Calculated properties

We ran GGA-PBEsol on RhAg4 [I4/m] (+1.2% uniaxial strain along [001]) and found that its lowest optical phonon frequency at Γ (imaginary shown as negative) is 114.9 cm⁻¹.
When monoclinic CsH2N [Cm] (biaxially strained by +2% in the (100) plane) is calculated with PET-MAD-S 1.6 (machine-learned potential) (remark: doubtful: it relaxed to a cell whose proportions differ from the given one's by over 8%), the lowest optical phonon frequency at Γ (imaginary shown as negative) is 27.04 cm⁻¹.
When monoclinic indium orthoniobate [C2/m] is calculated with GGA-PBEsol, the lowest optical phonon frequency at Γ (imaginary shown as negative) is 39.67 cm⁻¹, the ε_∞ (isotropic average) is 4.295 and the directionally averaged long-wavelength refractive index is 2.072.
We ran r²SCAN on tetragonal tristrontium aluminate [I4/mmm] and found that its lowest optical phonon frequency at Γ (imaginary shown as negative) is 100.3 cm⁻¹, its Tr(κ_L)/3 at 300 K is 8.779 W m-1 K-1, its κ_L perpendicular to c at 300 K is 9.917 W m-1 K-1, its κ_L along the c axis at 300 K is 6.505 W m-1 K-1 and its mean phonon thermal conductivity κ_ph at 300 K, excluding phonon-isotope scattering is 8.808 W m-1 K-1.
We ran GGA-PBEsol on rhombohedral Mo2Si3C5 [R3m] (-1.5% [0001] uniaxial strain, lateral dimensions fixed) and found that its lowest optical phonon frequency at Γ (imaginary shown as negative) is 69.26 cm⁻¹.
We ran MACE-MPA-0 (machine-learned potential) on Cr4C5 [I4/m] and found that its lowest optical phonon frequency at Γ (imaginary shown as negative) is 53.72 cm⁻¹.
When hexagonal Cd3S2Te [P63mc] is calculated with r²SCAN, the lowest optical phonon frequency at Γ (imaginary shown as negative) is 18.89 cm⁻¹, the Tr(κ_L)/3 at 300 K is 3.753 W m-1 K-1, the κ_L perpendicular to c at 300 K is 4.190 W m-1 K-1, the κ_L along the c axis at 300 K is 2.880 W m-1 K-1 and the mean phonon thermal conductivity κ_ph at 300 K, excluding phonon-isotope scattering is 3.830 W m-1 K-1.
When rhombohedral Mg2Zn3S2Se3 [R3m] is calculated with GGA-PBEsol, the lowest optical phonon frequency at Γ (imaginary shown as negative) is 35.55 cm⁻¹, the ε_∞ (isotropic average) is 5.876, the directionally averaged long-wavelength refractive index is 2.424 and the optical anisotropy Δn (n_e − n_o) is -0.066.
We ran LDA on rhombohedral SnSb2Te4 [R-3m] (biaxially strained by -1.2% in the (0001) plane) and found that its lowest optical phonon frequency at Γ (imaginary shown as negative) is 38.47 cm⁻¹.
When HfIr [P4/mmm] is calculated with HSE, the lowest optical phonon frequency at Γ (imaginary shown as negative) is 125.0 cm⁻¹.
We ran MACE-MPA-0 (machine-learned potential) on rhombohedral Zr6AlO [R-3] and found that its lowest optical phonon frequency at Γ (imaginary shown as negative) is 61.57 cm⁻¹.
We ran GGA-PBEsol on orthorhombic Sr2HfSe4 [Pbam] (cell parameters taken from Sr2HfS4) and found that its lowest optical phonon frequency at Γ (imaginary shown as negative) is 32.30 cm⁻¹.
We ran PET-OMat-S (machine-learned potential) on tetragonal niobium digermanide [I4/mmm] (cell parameters taken from VGe2) and found that its lowest optical phonon frequency at Γ (imaginary shown as negative) is 190.9 cm⁻¹.
When rhombohedral MgLa2SnO6 [R-3] (+2.4% [0001] uniaxial strain, lateral dimensions fixed) is calculated with r²SCAN, the lowest optical phonon frequency at Γ (imaginary shown as negative) is -48.05 cm⁻¹, the ε_∞ (isotropic average) is 4.263, the directionally averaged long-wavelength refractive index is 2.065 and the optical anisotropy Δn (n_e − n_o) is -0.070.
When trigonal Al6N2P3As [P3m1] is calculated with HSE, the lowest optical phonon frequency at Γ (imaginary shown as negative) is 53.80 cm⁻¹.
When C54 titanium disilicide [Fddd] (uniaxially strained by +1.2% along [100]) is calculated with MACE-MPA-0 (machine-learned potential), the lowest optical phonon frequency at Γ (imaginary shown as negative) is 180.2 cm⁻¹.